1. CaYAu5Ga2 (space group P4/mmm): r2SCAN meta-GGA states at Fermi level with spin-orbit coupling 0.41 per eV per atom
2. eta-Ni₆W₆C: r2SCAN meta-GGA states at Fermi level with spin-orbit coupling 0.84 per eV per atom, cohesive energy with spin-orbit coupling 6.26 eV/atom